Ca5ZnO6 (space group C2/m), Zn_{i} defect
functional: r²SCAN with HSE06 band edges
remark: further charges may be stable
zero-phonon line for hole capture in charge state +1: 3.50 eV
relaxation energy E_rel (hole capture, initial charge +1): 1.25 eV
average phonon energy for hole capture in charge state +1: 60 meV
lower bound on the Huang–Rhys factor S for hole capture in charge state +1: 20.7
luminescence band maximum for radiative capture of a hole by the defect with charge +1: 2.25 eV

LuGaO3 (space group P63cm), (11-20) surface
functional: band alignment in G0W0 (on r²SCAN's bands)
G0W0 ionization potential of the most stable surface: 7.92 eV
surface G0W0 electron affinity: 2.61 eV

NdPS (space group Pnma)
functional: r²SCAN shifted to the HSE06 gap
remark: 4f levels left out
theoretical optical absorption onset relative to Eg: 0.69 eV
direct absorption edge (α = 10 μm⁻¹): 2.88 eV
direct absorption coefficient at 589 nm: 6.2 per μm
ideal solar conversion efficiency of a 0.5 micron thick PV cell without phonon-assisted absorption: 13.9 %

CdHgZn2Te4 (space group P-4m2)
functional: PBEsol
softest optical mode frequency at q = 0 (negative if unstable): 27.04 1/cm